compound, symmetry, functional, result
triclinic Cu2NiPSe4, P1, DFT (r2SCAN), volume of the conventional unit cell 161.8 Å³; number of formula units Z 1; volume per atom 20.23 Å³
triclinic Ti2TaNb3, P-1, DFT (r2SCAN), volume of the conventional unit cell (12 atoms) 212.2 Å³